YAgAl in P6̄2m, No. 189 by r2SCAN → unit-cell volume 191.2 Å³, number of atoms in the cell 9
L12 Fe3Pd in Pm-3m by PBEsol → unit-cell volume (4 atoms) 49.41 Å³
MgO in Fm-3m by CHGNet 0.3.0 (machine-learned potential) → unit-cell volume (8 atoms) 77.12 Å³
Mn₂OsSn in F4̄3m, No. 216 by LDA (remark: doubtful) → unit-cell volume (16 atoms) 219.2 Å³